Simulation summary

MoO12Se3Y2 (space group P-1, #2), Y monovacancy (V_Y), 2i site at (0.27, 0.36, 0.49), under the growth conditions most favorable for the defect; r2SCAN with HSE06 band edges (remark: further charges may be stable); formation energy with Fermi level at valence band top (charge +1) 3.49 eV; formation energy with Fermi level at valence band top (charge -1) 5.40 eV; formation energy with Fermi level at valence band top (charge -2) 7.12 eV; formation energy with Fermi level at valence band top (charge -3) 9.04 eV
Er3CuSnS7 (space group P63), Sn on Er's site, in the growth that favours it most; r2SCAN with HSE06 band edges; formation energy with Fermi level at valence band top (charge +1) 0.17 eV; formation energy with Fermi level at valence band top (charge 0) 0.92 eV; formation energy with Fermi level at valence band top (charge -1) 1.72 eV